Simulation summary

r2SCAN meta-GGA gives Y₆Ru₅Au in Immm an absorption of a small sphere in water (400 to 700 nm) of 20 μm²/μm³ and an absorption of a small sphere in water (700 to 1350 nm) of 6.1 μm²/μm³.
r2SCAN+rVV10 gives Pr3MnBi5 in P63/mcm an absorption of a small sphere in water (400 to 700 nm) of 13 μm²/μm³ and an absorption of a small sphere in water (700 to 1350 nm) of 5.2 μm²/μm³.
r2SCAN meta-GGA gives SrZn₂In₂ in I4/mmm an absorption of a small sphere in water (400 to 700 nm) of 15 μm²/μm³ and an absorption of a small sphere in water (700 to 1350 nm) of 7.1 μm²/μm³.
r2SCAN meta-GGA predicts that TaNb5C4 in C2/m has an absorption of a small sphere in water (400 to 700 nm) of 12 μm²/μm³ and an absorption of a small sphere in water (700 to 1350 nm) of 4.4 μm²/μm³.
r2SCAN meta-GGA predicts that La2RuIn8 in P4/mmm has an absorption of a small sphere in water (400 to 700 nm) of 17 μm²/μm³ and an absorption of a small sphere in water (700 to 1350 nm) of 3.9 μm²/μm³.
r2SCAN meta-GGA gives Y3Pd2Ge3 in Cmcm an absorption of a small sphere in water (400 to 700 nm) of 16 μm²/μm³ and an absorption of a small sphere in water (700 to 1350 nm) of 5.9 μm²/μm³.
r2SCAN meta-GGA predicts that AuBiAs₂ in C2/m has an absorption of a small sphere in water (400 to 700 nm) of 14 μm²/μm³ and an absorption of a small sphere in water (700 to 1350 nm) of 5.8 μm²/μm³.
r2SCAN+rVV10 predicts that YPo in Fm-3m has an absorption of a small sphere in water (400 to 700 nm) of 21 μm²/μm³ and an absorption of a small sphere in water (700 to 1350 nm) of 18 μm²/μm³.
r2SCAN meta-GGA gives Sr₂Pd₂Ga in Immm an absorption of a small sphere in water (400 to 700 nm) of 31 μm²/μm³ and an absorption of a small sphere in water (700 to 1350 nm) of 6.2 μm²/μm³.
r2SCAN meta-GGA predicts that Sc₅HfGa₆ in Immm has an absorption of a small sphere in water (400 to 700 nm) of 13 μm²/μm³ and an absorption of a small sphere in water (700 to 1350 nm) of 3.7 μm²/μm³.
r2SCAN meta-GGA gives LaPdGa₃ in I-4m2 an absorption of a small sphere in water (400 to 700 nm) of 17 μm²/μm³ and an absorption of a small sphere in water (700 to 1350 nm) of 6.4 μm²/μm³.
r2SCAN meta-GGA gives Ca2Cu5Au12 in R-3m an absorption of a small sphere in water (400 to 700 nm) of 27 μm²/μm³ and an absorption of a small sphere in water (700 to 1350 nm) of 3.1 μm²/μm³.
r2SCAN meta-GGA predicts that Ta₄SnB₃ in P6₃/mmc has an absorption of a small sphere in water (400 to 700 nm) of 11 μm²/μm³ and an absorption of a small sphere in water (700 to 1350 nm) of 5.1 μm²/μm³.
r2SCAN meta-GGA gives Mg₄InBi in P4/mmm an absorption of a small sphere in water (400 to 700 nm) of 6.6 μm²/μm³ and an absorption of a small sphere in water (700 to 1350 nm) of 1.3 μm²/μm³.
r2SCAN meta-GGA gives Ta₂Ru₃Rh₃ in Pmmm an absorption of a small sphere in water (400 to 700 nm) of 7.5 μm²/μm³ and an absorption of a small sphere in water (700 to 1350 nm) of 4.3 μm²/μm³.
r2SCAN meta-GGA gives Zr₅Nb in Cmmm an absorption of a small sphere in water (400 to 700 nm) of 15 μm²/μm³ and an absorption of a small sphere in water (700 to 1350 nm) of 4.8 μm²/μm³.